We ran r²SCAN on OsRe3O8 (Immm) and found that its bulk modulus is 306 GPa. When CGeSiSn (Cc) (at 2.5 gigapascals) is calculated with DFT-LDA, the volume is 17.0 Å³ per atom. We ran r²SCAN on CaPb2S3SrTe (Pm) and found that its mean distance from the Pb site to its 6 nearest neighbours is 3.114 Å. When MgNbRhRu (F-43m) is calculated with r²SCAN, the unscreened plasma energy of free electrons is 1.76 eV, the lowest plasmon is 14.77 eV, the sunlight absorbed by an opaque piece is 42 %, the daylight through a 10 nm film is 15 % and the mean interband ε2 from 800 to 2500 nm is 43.